According to r2SCAN, Na₃LiHf₂O₆ [C2/m] has a SOC-corrected cohesive energy of 5.71 eV per atom. At the HISS level, L12 TiPd₃ (-1.5% biaxial strain in the (111) plane) (remark: without LO-TO splitting) shows a highest-frequency Γ mode without LO–TO splitting of 247 cm-1. At the MACE-MPA-0 (machine-learned potential) level, Ge₆Se₅ [C2/m] shows a ΔH_f of -0.08 eV per atom. At the r2SCAN level, MgBeSi₂O₃N₂ [P6₃/mmc] shows a calculated smallest direct band-gap energy E_g,dir of 4.88 eV. According to PET-MAD-S 1.6 (machine-learned potential), BaAgBiTe₃ [P2₁/m] has a B_0 of 31 GPa. According to r2SCAN, AlGa₃N₄ [I4̄2m] has a lowest optical phonon frequency at Γ (imaginary shown as negative) of 209.3 cm-1, a one-third of the trace of the high-frequency dielectric tensor of 5.114, a long-wavelength refractive index n_∞ averaged over polarisation directions of 2.261 and a signed birefringence (n_ε − n_ω) of -0.002. At the r2SCAN level, Sr₁₀MnRu₄O₂₀ [I4/m] (remark: the magnetic order is undecided) shows a total magnetic moment per atom of 0.37 μB/atom. At the G₀W₀@r2SCAN level, ScTe [P6₃/mmc] (start: r²SCAN) shows a G0W0 electron lifetime at 2 eV of 1.6 fs, a hot-electron inelastic mean free path at 2 eV calculated with G0W0 of 0.4 nm, an inelastic lifetime τ of 2 eV holes in the G0W0 approximation of 12.6 fs, a hole IMFP at 2 eV (G0W0) of 5.6 nm and a hot-electron inelastic mean free path at 5 eV calculated with G0W0 of 0.5 nm. According to PBEsol, Cu3Au-type MnNi₃ has a density of electronic states g(E) within roughly 0.4 eV on either side of the Fermi level of 1.146 states/eV per atom, a spin polarization near the Fermi level of 18.39 %, a highest spin moment of any atom of 3.064 Bohr magnetons, a magnetocrystalline anisotropy energy (positive for an easy axis) of 0.000 meV per atom, a magnetocrystalline anisotropy constant K (K > 0 for an easy axis) of 0.000 MJ/m³ and an orbital moment m_orb of the most strongly magnetic element of 0.017 Bohr magnetons. Experimentally, MnNi3 (Pm-3m) has an ordered moment of 3.2 μB (for Mn, ordered alloy) and a magnetic anisotropy constant of 0.03 MJ/m³ (L1_2). At the r2SCAN level, CaSc₂Zr₃N₆ [C2/m] shows a 44 component of the elastic stiffness tensor in Voigt notation of 169 GPa, a 55 component of the elastic stiffness tensor in Voigt notation of 161 GPa, a 66 component of the elastic stiffness tensor in Voigt notation of 157 GPa, a 15 component of the elastic stiffness tensor in Voigt notation of 9.6 GPa, a 25 component of the elastic stiffness tensor in Voigt notation of -1.4 GPa and a 35 component of the elastic stiffness tensor in Voigt notation of 4.9 GPa. According to PBEsol, CaMg2In2N4 [Cm] (remark: doubtful) has a one-third of the trace of the high-frequency dielectric tensor of 7.907 and a long-wavelength refractive index n_∞ averaged over polarisation directions of 2.812. At the r2SCAN level, Au₂AgZn [P4/mmm] (at 6 GPa) shows a theoretical density of 14.87 g/cm3 and an average nearest-neighbor distance of 2.714 Å. At the r2SCAN level, V2FePt [P4/mmm] shows a magnitude of the V spin magnetic moment with spin-orbit coupling of 1.48 Bohr magnetons, a magnitude of the Fe spin magnetic moment with spin-orbit coupling of 2.64 Bohr magnetons and a total spin magnetization with SOC of 0.87 μB per formula unit. At the r2SCAN+rVV10 level, glassy SiZrON (38 at.% Si, 2.9 at.% Zr, 14.2 at.% O and 45 at.% N) (remark: a learned potential made the glass) shows an amorphous limit of thermal conductivity (Cahill–Pohl) at 300 K of 1.5 W/mK, a Cahill–Pohl κ_min(T → ∞) of 2.1 W/mK, a longitudinal acoustic (LA) sound velocity v_LA of 8.80 km s⁻¹ and a transverse elastic wave velocity of 5.10 km s⁻¹. According to r2SCAN, PaZrOs [I4mm] has a total magnetic moment per atom of 0.00 μB/atom. At the r2SCAN level, EuCuScSeS₂ [Cmcm] shows an E above hull of 22 meV per atom, a cohesion energy of 4.86 eV per atom and a theoretical density of 5.37 g/cm3. According to r2SCAN+rVV10 shifted to the HSE06 gap, C14H10N4 [P-1] has an energy at which direct absorption first reaches 1 per micrometre of 3.54 eV, a calculated onset–gap separation (E_onset − E_gap) of 0.07 eV, an α at 589 nm (direct transitions only) of 0.00 per μm and an ideal solar conversion efficiency of a 0.5 micron thick PV cell without phonon-assisted absorption of 1.1 %. At the HSE06 level, Li₂AgCrCl₆ [R3] shows a calculated smallest direct band-gap energy E_g,dir of 3.25 eV. According to r2SCAN, Zr₅Sn₃B [P6₃/mcm] has a thermal pressure coefficient along the a axis at 300 K of 2.7 MPa/K, a thermal pressure coefficient along the b axis at 300 K of 2.7 MPa/K and a thermal pressure coefficient along the c axis at 300 K of 2.8 MPa/K. At the PBEsol, with HSE06's band energies level, Y₂TeSe₂ [Immm] shows an absolute value of the Seebeck coefficient S at p = 10¹⁸ cm⁻³ (p-type, same model) of 350 μV/K, a m*_DOS,h (HSE06 bands) of 0.41 m_0, a weighted electron mobility μ(m*_DOS/m_e)^(3/2) of 27 cm²/Vs, a product of the hole mobility and the 3/2 power of the relative DOS effective mass of 24 cm²/Vs and an ambipolar electron-hole mobility of 85 cm²/Vs. At the MACE-MPA-0 (machine-learned potential) level, TaMoN₂ [P3̄m1] shows a lowest optical phonon frequency at Γ (imaginary shown as negative) of 63.04 cm-1. At the r2SCAN level, Y₃Pt₄In₄ [Immm] shows a 5p orbital population per In atom (occupied states) of 2.1 and an occupied In 5p band centre relative to E_F of -3.26 eV. At the HSE06 level, CaYTeSe [R3m] shows a density of electronic states g(E) within roughly 0.2 eV on either side of the Fermi level of 0.349 states/eV per atom and a Fermi velocity averaged over the Fermi surface of 6.491 10⁵ m/s. According to HSEsol, PtAg₃ [Pm3̄m] (+3% uniaxial strain along [111]) has a density of electronic states g(E) within roughly 0.2 eV on either side of the Fermi level of 0.245 states/eV per atom, an E_strain of 6.586 meV per atom and an axial stress under uniaxial loading (tensile positive) of 4.691 GPa.